crystal	theory	remark	result
PtIn2 (111) [Fm-3m]/CaS (100) [Fm-3m]	r²SCAN+rVV10	this method failed a lab check: work of separation	ideal work of separation (W_sep) 0.771 J/m²
Mg (0001) [P6_3/mmc]/LaMg2 (111) [Fd-3m]	r²SCAN+rVV10	-	ideal work of separation (W_sep) 1.53 J/m²; shortest film–substrate distance 3.08 Å; CPD 0.766 eV
KLaO2 (10-14) [R-3m]/Si (110) [Fd-3m], lattice match 2	r²SCAN+rVV10	-	ideal work of separation (W_sep) 0.836 J/m²; shortest film–substrate distance 1.63 Å; interface dipole Δ -2.48 eV
TlF (100) [Pbcm]/GeAsSe (001) [Pnna]	r²SCAN+rVV10	-	ideal work of separation (W_sep) 0.32 J/m²; shortest film–substrate distance 3.66 Å; interface dipole Δ -0.05 eV
PrCd (110) [Pm-3m]/MnAl (201) [P4/mmm]	r²SCAN+rVV10	-	ideal work of separation (W_sep) 2.26 J/m²; shortest film–substrate distance 2.76 Å; CPD -0.907 eV
Ir (001) deposited on Zr-terminated Zr2SnC (0001) (211 MAX type)	r²SCAN+rVV10	this method failed its lab check	separation work 6.01 J/m²; adhesion work (no more than twice the surface energy of the metal) 6.01 J/m²
NdTe (100) [Fm-3m]/NdS2 (100) [P2_1/c]	r²SCAN+rVV10	this method failed a lab check: work of separation	ideal work of separation (W_sep) 0.683 J/m²
Ag2ZnSnS4 (001) [I-42m]/Sr2ZnN2 (001) [I4/mmm]	r²SCAN+rVV10	-	ideal work of separation (W_sep) 1.06 J/m²; shortest film–substrate distance 2.17 Å; interface dipole Δ 2.24 eV